First-principles data

Formula, Space group, Functional, Remark, Result
iodine oxytrifluoride, P212121, r²SCAN+D4, -, net moment 0.00 μB/formula unit
Re4As5S4, F-43m, r2SCAN meta-GGA, -, net magnetic moment 0.00 μB per formula unit
Fe4Pt3Au, P4/mmm, GGA-PBE, -, net magnetic moment 13.02 μB per formula unit
SrCo2As2, I4/mmm, GGA-PBEsol, other calculations of this phase find no net moment, total magnetic moment per formula unit 0.88 μB
Cs3TlIn2, C2/m, GGA-PBE, -, net moment 0.00 μB/formula unit
LaAl(BO3)2, R-3, r2SCAN meta-GGA, -, total magnetic moment 0.00 μB/formula unit
LaBi3Fe4O12, Pm, r2SCAN meta-GGA, -, magnetic moment 0.00 μB per formula unit
Lu24Cu7TiO48, P1, r²SCAN+U, the magnetic order is undecided, net magnetic moment 1.00 μB/formula unit